Computed values

When GaRu₆V₅ (Cmmm) is calculated with r²SCAN, the average volume per atom is 13.4 Å^3/atom.

We ran PET-OMat-S (machine-learned potential) on Pd₄Ca₂As₃Sb (P4̄m2) and found that its average volume per atom is 20.3 Å^3/atom.

We ran HSE on AlInCu₂Se₄ (I4̄) and found that its average volume per atom is 23.4 Å^3/atom.

When Mg₂PCl (I4̄2d) is calculated with r²SCAN, the average volume per atom is 24.9 Å^3/atom.

We ran PET-OMAD-S (machine-learned potential) on Ge₃Sn (R3m) and found that its average volume per atom is 25.7 Å^3/atom.

We ran rVV10 on CSe₂ (P4₂/mnm) (under 3 GPa) and found that its average volume per atom is 24.0 Å^3/atom.

When NaLiMn(CO3)(PO4) (P21) is calculated with r²SCAN+U, the average volume per atom is 11.9 Å^3/atom.

We ran r²SCAN+rVV10 on ZnBeO2 (I-42d) and found that its average volume per atom is 8.9 Å^3/atom.

When In₇P₂As₃Sb₂ (R3m) (-1.5% [11̄00] uniaxial strain) is calculated with GGA-PBEsol, the average volume per atom is 29.0 Å^3/atom.

When Zn₃CaBa₂O₃S₃ (R3) ((0001) biaxial strain, ε = -3%) is calculated with GGA-PBEsol, the average volume per atom is 18.7 Å^3/atom.

When MnSr₂BaS₄ (Cmcm) is calculated with r²SCAN+rVV10, the average volume per atom is 26.7 Å^3/atom.

We ran PET-OMat-S (machine-learned potential) on Tl₂BeSiTe₄ (I4̄2m) and found that its average volume per atom is 30.6 Å^3/atom.

When TiZr₂HfO (P4/mmm) is calculated with r²SCAN, the average volume per atom is 17.4 Å^3/atom.

We ran r²SCAN+rVV10 on Sb₂SiS₅ (P2₁) and found that its average volume per atom is 26.2 Å^3/atom.

When MgZn2O3 (P3m1) (+2% biaxial strain in the (0001) plane) is calculated with r²SCAN, the average volume per atom is 12.1 Å^3/atom.

When Sn₂PtSrSi (I4mm) is calculated with r²SCAN, the average volume per atom is 23.4 Å^3/atom.